First-principles data

r2SCAN predicts that Zr5As2Te4 (R-3m, no. 166) has a WF of the most easily formed facet in its most stable termination of 5.00 eV.